{"formula": "trinickel silicide", "sg": "P6_3/mmc", "xc": "r²SCAN", "principal component of the electric field gradient at the nickel site [×10²¹ V/m²]": -1.76, "η_Q(Ni)": 0.74, "Ni quadrupolar coupling magnitude [MHz]": 6.91, "position of the highest-frequency peak in the nickel NQR spectrum [MHz]": 3.76, "principal component of the electric field gradient at the silicon site [×10²¹ V/m²]": -1.13, "η_Q(Si)": 0.00}
{"formula": "SrPdGa", "sg": "Pbcm", "xc": "r²SCAN", "principal component of the electric field gradient at the strontium site [×10²¹ V/m²]": -5.79, "η_Q(Sr)": 0.24, "Sr quadrupolar coupling magnitude [MHz]": 42.7, "position of the highest-frequency peak in the strontium NQR spectrum [MHz]": 7.08, "principal component of the electric field gradient at the palladium site [×10²¹ V/m²]": 9.91, "η_Q(Pd)": 0.26}
{"formula": "Au2PdGa", "sg": "P4/mmm", "xc": "r²SCAN", "principal component of the electric field gradient at the palladium site [×10²¹ V/m²]": -6.19, "η_Q(Pd)": 0.00, "Pd quadrupolar coupling magnitude [MHz]": 98.7, "position of the highest-frequency peak in the palladium NQR spectrum [MHz]": 29.6, "principal component of the electric field gradient at the gallium site [×10²¹ V/m²]": 1.42, "η_Q(Ga)": 0.00}
{"formula": "A15 Nb3Os", "xc": "r²SCAN", "principal component of the electric field gradient at the niobium site [×10²¹ V/m²]": 11.6, "η_Q(Nb)": 0.00, "Nb quadrupolar coupling magnitude [MHz]": 90.0, "position of the highest-frequency peak in the niobium NQR spectrum [MHz]": 15.0, "principal component of the electric field gradient at the osmium site [×10²¹ V/m²]": 0.00}
{"formula": "Pt4SnGe", "sg": "C2/c", "xc": "r²SCAN", "principal component of the electric field gradient at the tin site [×10²¹ V/m²]": 22.2, "η_Q(Sn)": 0.20, "principal component of the electric field gradient at the germanium site [×10²¹ V/m²]": 3.69, "η_Q(Ge)": 0.99, "Ge quadrupolar coupling magnitude [MHz]": 17.5, "position of the highest-frequency peak in the germanium NQR spectrum [MHz]": 2.67}
{"formula": "C5H7NO5S", "sg": "P2_1/c", "xc": "r2SCAN+rVV10", "principal component of the electric field gradient at the nitrogen site [×10²¹ V/m²]": 12.0, "η_Q(N)": 0.86, "N quadrupolar coupling magnitude [MHz]": 5.93, "position of the highest-frequency peak in the nitrogen NQR spectrum [MHz]": 5.72, "principal component of the electric field gradient at the sulfur site [×10²¹ V/m²]": 8.99, "η_Q(S)": 0.21}
{"formula": "CaYCu", "sg": "I4mm", "xc": "r²SCAN", "principal component of the electric field gradient at the calcium site [×10²¹ V/m²]": -1.53, "η_Q(Ca)": 0.00, "Ca quadrupolar coupling magnitude [MHz]": 1.51, "position of the highest-frequency peak in the calcium NQR spectrum [MHz]": 0.324, "principal component of the electric field gradient at the yttrium site [×10²¹ V/m²]": 1.58, "η_Q(Y)": 0.00}
{"formula": "LaScPd2Zn2", "sg": "P-3m1", "xc": "r²SCAN", "principal component of the electric field gradient at the lanthanum site [×10²¹ V/m²]": -3.92, "η_Q(La)": 0.00, "La quadrupolar coupling magnitude [MHz]": 19.5, "position of the highest-frequency peak in the lanthanum NQR spectrum [MHz]": 4.18, "principal component of the electric field gradient at the scandium site [×10²¹ V/m²]": 2.22, "η_Q(Sc)": 0.00}
{"formula": "Sc4Ir2Al", "sg": "R-3m", "xc": "r²SCAN", "principal component of the electric field gradient at the aluminum site [×10²¹ V/m²]": -0.69, "η_Q(Al)": 0.00, "Al quadrupolar coupling magnitude [MHz]": 2.45, "position of the highest-frequency peak in the aluminum NQR spectrum [MHz]": 0.734}
{"formula": "strontium cerate", "sg": "Pnma", "xc": "r²SCAN", "principal component of the electric field gradient at the strontium site [×10²¹ V/m²]": -5.81, "η_Q(Sr)": 0.40, "Sr quadrupolar coupling magnitude [MHz]": 42.9, "position of the highest-frequency peak in the strontium NQR spectrum [MHz]": 7.05, "principal component of the electric field gradient at the cerium site [×10²¹ V/m²]": 5.45, "η_Q(Ce)": 0.20}
{"formula": "La2Ir4CuAs3", "sg": "P-4m2", "xc": "r²SCAN", "principal component of the electric field gradient at the lanthanum site [×10²¹ V/m²]": 1.73, "La quadrupolar coupling magnitude [MHz]": 8.61, "position of the highest-frequency peak in the lanthanum NQR spectrum [MHz]": 1.75, "principal component of the electric field gradient at the copper site [×10²¹ V/m²]": -0.53, "η_Q(Cu)": 0.00}
{"formula": "La2Rh3PtP4", "sg": "P-4m2", "xc": "r²SCAN", "principal component of the electric field gradient at the lanthanum site [×10²¹ V/m²]": -1.70, "η_Q(La)": 0.16, "La quadrupolar coupling magnitude [MHz]": 8.48, "position of the highest-frequency peak in the lanthanum NQR spectrum [MHz]": 1.81}
{"formula": "FrZnSbTe3", "sg": "Cmcm", "xc": "r2SCAN+rVV10", "principal component of the electric field gradient at the antimony site [×10²¹ V/m²]": 2.49, "η_Q(Sb)": 0.11, "Sb quadrupolar coupling magnitude [MHz]": 32.7, "position of the highest-frequency peak in the antimony NQR spectrum [MHz]": 9.79}
{"formula": "Ba6Te5S", "sg": "C2/m", "xc": "r2SCAN+rVV10", "principal component of the electric field gradient at the sulfur site [×10²¹ V/m²]": 0.107, "η_Q(S)": 0.02, "S quadrupolar coupling magnitude [MHz]": 0.180, "position of the highest-frequency peak in the sulfur NQR spectrum [MHz]": 0.090}
{"formula": "La3NiGa3", "sg": "C2/m", "xc": "r²SCAN", "principal component of the electric field gradient at the nickel site [×10²¹ V/m²]": 2.65, "η_Q(Ni)": 0.79, "Ni quadrupolar coupling magnitude [MHz]": 10.4, "position of the highest-frequency peak in the nickel NQR spectrum [MHz]": 5.70}
{"formula": "Y3Ru2Hg", "sg": "P4/mmm", "xc": "r²SCAN", "principal component of the electric field gradient at the ruthenium site [×10²¹ V/m²]": 2.68, "η_Q(Ru)": 0.00, "Ru quadrupolar coupling magnitude [MHz]": 29.8, "position of the highest-frequency peak in the ruthenium NQR spectrum [MHz]": 8.95}
{"formula": "Mg7Cu2Ga2", "sg": "C2/m", "xc": "r²SCAN", "principal component of the electric field gradient at the copper site [×10²¹ V/m²]": 1.29, "η_Q(Cu)": 0.44, "Cu quadrupolar coupling magnitude [MHz]": 6.86, "position of the highest-frequency peak in the copper NQR spectrum [MHz]": 3.54, "principal component of the electric field gradient at the gallium site [×10²¹ V/m²]": 1.83, "η_Q(Ga)": 0.89}
{"formula": "SrNi4In6", "sg": "I-42m", "xc": "r²SCAN", "principal component of the electric field gradient at the strontium site [×10²¹ V/m²]": 5.09, "η_Q(Sr)": 0.00, "Sr quadrupolar coupling magnitude [MHz]": 37.5, "position of the highest-frequency peak in the strontium NQR spectrum [MHz]": 6.25, "principal component of the electric field gradient at the nickel site [×10²¹ V/m²]": -2.26, "η_Q(Ni)": 0.45}
{"formula": "Tl3Mg2F7", "sg": "I4/mmm", "xc": "r²SCAN", "principal component of the electric field gradient at the magnesium site [×10²¹ V/m²]": -0.31, "η_Q(Mg)": 0.00, "Mg quadrupolar coupling magnitude [MHz]": 1.50, "position of the highest-frequency peak in the magnesium NQR spectrum [MHz]": 0.449}
{"formula": "Rb2PbSbH", "sg": "P2_1/m", "xc": "r2SCAN+rVV10", "principal component of the electric field gradient at the lead site [×10²¹ V/m²]": 26.4, "η_Q(Pb)": 0.70, "principal component of the electric field gradient at the antimony site [×10²¹ V/m²]": -19.7, "η_Q(Sb)": 0.32, "Sb quadrupolar coupling magnitude [MHz]": 259, "position of the highest-frequency peak in the antimony NQR spectrum [MHz]": 76.1}
{"formula": "Zn2Ga6Sn", "sg": "C2/m", "xc": "r²SCAN", "principal component of the electric field gradient at the zinc site [×10²¹ V/m²]": 2.91, "η_Q(Zn)": 0.19, "Zn quadrupolar coupling magnitude [MHz]": 8.58, "position of the highest-frequency peak in the zinc NQR spectrum [MHz]": 2.56, "principal component of the electric field gradient at the tin site [×10²¹ V/m²]": 8.93, "η_Q(Sn)": 0.22}
{"formula": "Y2Ni15Ga2", "sg": "R-3m", "xc": "r²SCAN", "principal component of the electric field gradient at the yttrium site [×10²¹ V/m²]": 4.98, "η_Q(Y)": 0.00, "principal component of the electric field gradient at the gallium site [×10²¹ V/m²]": 2.76, "η_Q(Ga)": 0.00, "Ga quadrupolar coupling magnitude [MHz]": 11.4, "position of the highest-frequency peak in the gallium NQR spectrum [MHz]": 5.71}
{"formula": "Na2SnGeSe4", "sg": "Pmn21", "xc": "r2SCAN+rVV10", "principal component of the electric field gradient at the germanium site [×10²¹ V/m²]": 2.83, "η_Q(Ge)": 0.31, "Ge quadrupolar coupling magnitude [MHz]": 13.4, "position of the highest-frequency peak in the germanium NQR spectrum [MHz]": 2.22}
{"formula": "KAgTiBr6", "sg": "P-31c", "xc": "r2SCAN+rVV10", "principal component of the electric field gradient at the potassium site [×10²¹ V/m²]": -0.062, "η_Q(K)": 0.00, "K quadrupolar coupling magnitude [MHz]": 0.091, "position of the highest-frequency peak in the potassium NQR spectrum [MHz]": 0.046, "principal component of the electric field gradient at the silver site [×10²¹ V/m²]": 0.99, "η_Q(Ag)": 0.00}
{"formula": "RbLaO2", "sg": "P63/mmc", "xc": "r²SCAN", "principal component of the electric field gradient at the rubidium site [×10²¹ V/m²]": -8.82, "η_Q(Rb)": 0.00, "Rb quadrupolar coupling magnitude [MHz]": 28.5, "position of the highest-frequency peak in the rubidium NQR spectrum [MHz]": 14.2, "principal component of the electric field gradient at the lanthanum site [×10²¹ V/m²]": 19.2, "η_Q(La)": 0.00}
{"formula": "TiFe4Rh", "sg": "F-43m", "xc": "r²SCAN", "principal component of the electric field gradient at the titanium site [×10²¹ V/m²]": 0.00, "principal component of the electric field gradient at the iron site [×10²¹ V/m²]": -6.06, "η_Q(Fe)": 0.00, "principal component of the electric field gradient at the rhodium site [×10²¹ V/m²]": 0.00}
{"formula": "ZnAl2Te2Se2", "sg": "C2", "xc": "r2SCAN+rVV10", "principal component of the electric field gradient at the zinc site [×10²¹ V/m²]": -1.18, "η_Q(Zn)": 0.31, "Zn quadrupolar coupling magnitude [MHz]": 3.47, "position of the highest-frequency peak in the zinc NQR spectrum [MHz]": 1.02, "principal component of the electric field gradient at the tellurium site [×10²¹ V/m²]": -23.6, "η_Q(Te)": 0.37}
{"formula": "Na2GeTeS4", "sg": "I-4", "xc": "r²SCAN", "principal component of the electric field gradient at the sulfur site [×10²¹ V/m²]": -14.7, "η_Q(S)": 0.92, "S quadrupolar coupling magnitude [MHz]": 24.6, "position of the highest-frequency peak in the sulfur NQR spectrum [MHz]": 13.9}
{"formula": "GaTeBr", "sg": "Cmc2_1", "xc": "r2SCAN+rVV10", "principal component of the electric field gradient at the gallium site [×10²¹ V/m²]": 1.39, "η_Q(Ga)": 0.32, "Ga quadrupolar coupling magnitude [MHz]": 5.75, "position of the highest-frequency peak in the gallium NQR spectrum [MHz]": 2.92, "principal component of the electric field gradient at the tellurium site [×10²¹ V/m²]": -21.9, "η_Q(Te)": 0.18}
{"formula": "SrZrSi2O7", "sg": "P2_1/c", "xc": "r²SCAN", "principal component of the electric field gradient at the strontium site [×10²¹ V/m²]": 4.91, "η_Q(Sr)": 0.91, "Sr quadrupolar coupling magnitude [MHz]": 36.2, "position of the highest-frequency peak in the strontium NQR spectrum [MHz]": 5.61, "principal component of the electric field gradient at the zirconium site [×10²¹ V/m²]": -2.58, "η_Q(Zr)": 0.24}
{"formula": "LiPa2Pt3", "sg": "C2/m", "xc": "r²SCAN", "principal component of the electric field gradient at the lithium site [×10²¹ V/m²]": 0.17, "Li quadrupolar coupling magnitude [MHz]": 0.163, "position of the highest-frequency peak in the lithium NQR spectrum [MHz]": 0.082}
{"formula": "TlInCl4", "sg": "I4_1/amd", "xc": "r2SCAN+rVV10", "principal component of the electric field gradient at the chlorine site [×10²¹ V/m²]": 16.6, "η_Q(Cl)": 0.18, "Cl quadrupolar coupling magnitude [MHz]": 32.7, "position of the highest-frequency peak in the chlorine NQR spectrum [MHz]": 16.4}